DFT results

Y₅IrAg₄ (P4/mmm, #123) was studied in DFT (r2SCAN), where its average net Bader charge per Y atom equals 1.62 e, its average net Bader charge per Ir atom equals -2.05 e and its average net Bader charge per Ag atom equals -1.51 e. Within DFT (r2SCAN), InTi₄Se₈ (F4̄3m, #216) is found to have an average net Bader charge per In atom of 1.15 e, an average net Bader charge per Ti atom of 1.65 e and an average net Bader charge per Se atom of -0.97 e. NiMnSe2 (P-3m1) was studied in DFT (r2SCAN), where its average net Bader charge per Ni atom equals 0.65 e, its average net Bader charge per Mn atom equals 1.16 e and its average net Bader charge per Se atom equals -0.91 e. Within DFT (r2SCAN), BaV₂SiO₈ (C2/m, #12) is found to have an average net Bader charge per Ba atom of 1.70 e, an average net Bader charge per V atom of 2.28 e, an average net Bader charge per Si atom of 3.35 e and an average net Bader charge per O atom of -1.20 e. Within DFT (r2SCAN), Y₂TiPt₃Ge₄ (P4̄m2, #115) is found to have an average net Bader charge per Y atom of 1.81 e, an average net Bader charge per Ti atom of 1.34 e, an average net Bader charge per Pt atom of -1.46 e and an average net Bader charge per Ge atom of -0.15 e. LuCr₂Si₂ (I4/mmm, #139) was studied in DFT (r2SCAN), where its average net Bader charge per Lu atom equals 1.64 e, its average net Bader charge per Cr atom equals 0.43 e and its average net Bader charge per Si atom equals -1.25 e. TaRhIrPt (Pmmm, #47) was studied in DFT (r2SCAN), where its average net Bader charge per Ta atom equals 1.75 e, its average net Bader charge per Rh atom equals -0.32 e, its average net Bader charge per Ir atom equals -0.68 e and its average net Bader charge per Pt atom equals -0.75 e.